First-principles data

rhombohedral Sb2Te3 in R-3m, on the r2SCAN+rVV10 structure; HISS; computed band gap 0.56 eV [lab value: band gap = 0.3 eV (300 K)]
C₁₄H₁₄BrNO₅ in P2₁, C vacancy defect (v_C), 2a position, fractional coordinates 0.17, 0.65, 0.69, equilibrated with the crystal's decomposition phases; r²SCAN+rVV10 with HSE06 band edges; formation energy with Fermi level at valence band top (charge 0) 0.79 eV
potassium cobalt vanadium selenide KCoVSe₃ in P2₁/m; r²SCAN shifted to the HSE06 gap; refractive index at long wavelengths 3.12; electronic permittivity 9.73; refractive index at 589 nm 2.65; birefringence at long wavelengths 1.077; birefringence at 589 nm 0.302; onset of direct absorption at 1 per μm 1.10 eV
PtAu₂Zn intermetallic in P4/mmm; PBEsol; elastic constant C13 163.5 GPa; elastic constant C33 251.1 GPa; elastic constant C44 85.14 GPa; Drude plasma energy (mean over directions) 4.625 eV; Drude plasma energy (in the basal plane) 5.087 eV; Drude plasma energy (along c) 3.523 eV